tetragonal lanthanum gallium telluride La2GaTe (P4/mmm, No. 123) / r2SCAN+rVV10 / unit-cell volume (Z = 1): 129.8 Å³
CuTaNbS4 (P3m1) / r2SCAN+rVV10 / unit-cell volume: 123.7 Å³ / number of atoms in the cell: 7